Compound & Space group & Theory & Result \\
\hline
karrooite (MgTi$_{2}$O$_{5}$) & - & r²SCAN & cell volume (32 atoms) 363.8 Å³ \\
Pb2Si & Imma & r²SCAN & cell volume 392.5 Å³; number of atoms in the cell 12 \\